DFT results

1. As2InSc6Te3 (C2/m, #12): r2SCAN electrons per atom (filled shells, Sc 3d) 1.8, band centre from the Fermi level (filled shells, Sc 3d) -2.58 eV, electrons per atom (filled shells, In 5s) 1.3, band centre from the Fermi level (filled shells, In 5s) -5.66 eV, electrons per atom (filled shells, In 5p) 2.7, band centre from the Fermi level (filled shells, In 5p) -1.51 eV
2. CoRu3 (P63/mmc): r2SCAN log moment slope with log volume 5.22, hydrostatic bulk modulus 285 GPa
3. Rb6I2BrCl3 (C2/m): r2SCAN+rVV10 electron density of states mass 0.39 m_e, effective density of conduction states at 300 K 6.2e+18 per cm³, distance to the next conduction band 0.97 eV, hole mass 2.8 m_e, hole density of states mass 4.7 m_e, effective density of valence states at 300 K 2.5e+20 per cm³
4. Cl8Mg3V (R-3m, #166): r2SCAN+U+rVV10 hole mass (in the ab plane) 16 m_e, hole mass (along c) 24 m_e
5. Cr3GaHfSe8 (R3m, #160), all spins aligned parallel: HSE06 net moment 0.69 μB/atom
6. non-crystalline (Ta2O5)0.389(PbO)0.611: r2SCAN (remark: a learned potential made the glass) static dielectric constant 23.063
7. CNbTi3 (Pm-3m, #221): HSE06 volume 14.9 Å³/atom
8. F3MgNZn2 (P4/mmm, #123): HSE06 calculated band gap 3.45 eV
9. anatase titania, interstitial Na (Na_i) diffusion, +1 charge state: r2SCAN (remark: this method missed its lab check) migration barrier (in all three dimensions) 0.51 eV
10. BeF6KLu (P2_1/m, #11): r2SCAN mean Bader charge (K) 0.91 e, mean Bader charge (Lu) 2.39 e, mean Bader charge (Be) 1.78 e, mean Bader charge (F) -0.85 e
11. gallium(III) chloride (P-1, #2), under 3 GPa: DD-r2SCANH+SOC calculated band gap 6.66 eV
12. Bi2O4Sr (C2/m, #12): r2SCAN+rVV10 rms displacement at 298 K (Sr, a) 0.107 Å, rms displacement at 298 K (Sr, b) 0.092 Å, rms displacement at 298 K (Sr, c) 0.110 Å, rms displacement at 298 K (Bi, a) 0.101 Å, rms displacement at 298 K (Bi, b) 0.087 Å, rms displacement at 298 K (Bi, c) 0.108 Å
13. ILaPt (P2_13, #198), wavelength: 530, thickness: 600, diameter: 10, bias: 0.5, gap: HSE06, bands: semilocal: a photodiode's simulation (drift-diffusion, with HSE06's gap and AMSET on r2SCAN's bands) (remark: for evenly absorbed light, since the calculation absorbs none) photodiode bandwidth 1.88 GHz, saturation current density 1040.1 A/cm²
14. hexagonal Al4C4Si, under 3 GPa: PBEsol mean electron mass 0.32 m_e
15. 2H-WS2 (P63/mmc), at 600 K: r2SCAN+rVV10 lattice thermal conductivity 64 W/(m K), isotopically pure lattice thermal conductivity 73 W/(m K), lattice thermal conductivity in 100 nm grains 25 W/(m K), lattice thermal diffusivity 29 mm²/s, isochoric heat capacity 2.19 MJ/(m³ K), heat capacity weighted anharmonic linewidth percent of frequency 0.33
16. Pd5Pt2Cu (Immm): r2SCAN shear modulus 61.1 GPa, Young's modulus 167 GPa, Poisson ratio 0.37, density 14 g/cm³, hydrostatic bulk modulus 206 GPa, universal anisotropy index 0.83